r2SCAN meta-GGA run on Ca5YIn6 intermetallic (Immm, orthorhombic) finished: stiffness coefficient c44 = 42.2 GPa, stiffness coefficient c55 = 9.6 GPa, stiffness coefficient c66 = 41.5 GPa
r2SCAN+rVV10 run on C14H14MnN10 (P-1, triclinic) finished: mean atoms-in-molecules (AIM) basin volume for Mn = 10.1 Å³, mean atoms-in-molecules (AIM) basin volume for C = 9.8 Å³, mean atoms-in-molecules (AIM) basin volume for N = 14.1 Å³, mean atoms-in-molecules (AIM) basin volume for H = 6.2 Å³
r2SCAN+rVV10 run on C6H3Li2N3O7 (P2_1, monoclinic) finished: stiffness coefficient c46 = -2.7 GPa
r2SCAN meta-GGA run on dysprosium platinum phosphide (DyPtP) (P-6m2, hexagonal), (10-10) surface plane, terminated by P over Dy finished: vacuum work function = 5.0 eV
r2SCAN meta-GGA run on CsNiS2 (Immm) finished: ΔH_f = -0.8 eV per atom
r2SCAN meta-GGA run on VNiPt14 intermetallic (P4/mmm, tetragonal) finished: average QTAIM charge of V = 1.45 e, average QTAIM charge of Ni = 0.58 e, average QTAIM charge of Pt = -0.15 e
r2SCAN+rVV10 run on Hf2PtSSe5 (P3m1, trigonal), pressurized to 4 GPa finished: V/N = 21 A^3/atom
r2SCAN with HSE06 band edges run on Cu2Sb deposited on β-Ga2O3 (001) (remark: this method failed its lab check) finished: Schottky barrier to the conduction band = 1.06 eV, Schottky barrier to the valence band = 3.12 eV
r2SCAN+rVV10 run on yttrium rhodium telluride (Y6RhTe2) (P-62m, hexagonal) finished: Drude plasma frequency = 1.89 eV, v_F,rms = 2.29 ×10⁵ m/s, ρ_0λ product = 34.2 ×10⁻¹⁶ Ω m², minimum unscreened plasma frequency = 1.43 eV, plasma frequency along the direction where it is highest = 2.58 eV, figure of merit ρλ along the optimal transport axis = 19.9 ×10⁻¹⁶ Ω m²
r2SCAN meta-GGA run on Tm2Ni3In5 (Cmc21) finished: V/N = 19 A^3/atom
r2SCAN+rVV10 run on C13H12Cl2N2OZn (P-1, triclinic) finished: V_zz(Zn) = 4.43 ×10²¹ V/m², EFG asymmetry parameter η at the Zn site = 0.59, magnitude of e²qQ/h at the Zn site = 13.1 MHz, max. NQR freq. (Zn) = 3.71 MHz, V_zz(O) = 16.7 ×10²¹ V/m², EFG asymmetry parameter η at the O site = 0.60
HSE06+BSE run on strontium cadmium fluoride (SrCdF4) (Cmc2_1, orthorhombic) finished: binding energy of the lowest zero-momentum exciton = 1.279 eV, lowest dipole-allowed exciton energy = 4.750 eV, index of refraction at 589 nm (excitons included) = 1.585